With DFT-r2SCAN, we obtain for BaLiBi (P63/mmc) an energy of formation of -1.03 eV per atom.

With DFT-HSE06, we obtain for ScMnPt2 (I4/mmm) an energy of formation of -1.13 eV per atom.

With r²SCAN+D3(BJ), we obtain for C8H6IN (P-1) an energy of formation of 0.00 eV per atom.

With DFT-r2SCAN, we obtain for PuCl3 (P63/m) an energy of formation of -2.46 eV per atom. In the lab, PuCl3 (P63/m) shows a formation enthalpy of -229.8 kcal/mol, or -2.491 eV/atom (298 K).

Calculations on Hf2Mo2N (P4/mmm) with DFT-r2SCAN yield an energy of formation of -0.80 eV per atom.

Calculations on TiSn3Ge4O16 (P2) with DFT-r2SCAN yield an energy of formation of -1.99 eV per atom.

Calculations on Tc3NiP4 (Pm) with DFT-r2SCAN yield an energy of formation of -0.63 eV per atom.

Calculations on USi3 (Pm-3m) with DFT-PBEsol yield an energy of formation of -0.44 eV per atom. As measured, it has a formation enthalpy of -130.5 kJ/mol (cubic, 298 K).

Calculations on BaSrHg2Pb2 (P3m1) with DFT-r2SCAN yield an energy of formation of -0.62 eV per atom.

With DFT-r2SCAN, we obtain for Sc3Ga3Al (C2/m) an energy of formation of -0.63 eV per atom.

With r²SCAN+rVV10, we obtain for CaSnSe2 (P4/nmm) an energy of formation of -1.37 eV per atom.

Calculations on ScNbN2 (R-3m) with DFT-PBEsol yield an energy of formation of -1.72 eV per atom.

Calculations on BaRh2B2 (I4/mmm) with DFT-r2SCAN yield an energy of formation of -0.58 eV per atom.

With DFT-r2SCAN, we obtain for Sc4Cu3In (R-3m) an energy of formation of -0.32 eV per atom.

Calculations on Cs3SrPu2O9 (Cm) with r²SCAN+U yield an energy of formation of -2.46 eV per atom.

Calculations on Co2Zn2SnGe (Amm2) ((1+1) SL) with DFT-r2SCAN yield an energy of formation of 0.02 eV per atom.

Calculations on NbN2F5 (Imm2) with r²SCAN+rVV10 yield an energy of formation of -2.47 eV per atom.

With DFT-r2SCAN, we obtain for ordered InSb0.75P0.25 (Cm) an energy of formation of -0.23 eV per atom.

With PET-OMat-S (machine-learned potential), we obtain for Pt4NiAl2Co3 (Amm2) an energy of formation of -0.44 eV per atom.

Calculations on Sr3Sc2HfO9 (P-3m1) with DFT (LDA) (remark: doubtful: it includes the strain energy of another functional's geometry) yield an energy of formation of -3.35 eV per atom.

Calculations on Sn3MnO (Pm-3m) with DFT-HSE06 yield an energy of formation of -0.06 eV per atom.

With DFT-PBEsol, we obtain for Hf4NbN4 (I4/m) an energy of formation of -1.65 eV per atom.

With DFT-r2SCAN, we obtain for TlAuGeTe3 (Cmcm) an energy of formation of -0.07 eV per atom.

With r²SCAN+rVV10, we obtain for C36H36N2O3Zn (C2) an energy of formation of -0.12 eV per atom.

Calculations on V3MnGa2C2 (P-6m2) with DFT-r2SCAN yield an energy of formation of -0.51 eV per atom.

With r²SCAN+rVV10, we obtain for ZnTe (P6422) an energy of formation of -0.39 eV per atom. When ZnTe (zincblende, F-43m) is measured, the formation enthalpy is -120.5 kJ/mol (298 K).

Calculations on TiVC (P21/m) with DFT-PBEsol yield an energy of formation of -0.58 eV per atom.

Calculations on Ag2ThF6 (Immm) with DFT-r2SCAN yield an energy of formation of -2.96 eV per atom.

Calculations on MgMnCo2 (P4/mmm) with r²SCAN+rVV10 yield an energy of formation of 0.12 eV per atom.

Calculations on Pt2IrO6 (P2/m) with DFT-r2SCAN yield an energy of formation of -0.72 eV per atom.

With DFT-HSE06, we obtain for YPdMgGe2 (I-4m2) an energy of formation of -0.82 eV per atom.

With DFT-r2SCAN, we obtain for SrCaMg4In2O2 (P4/mmm) ((2+2) SL) an energy of formation of -1.15 eV per atom.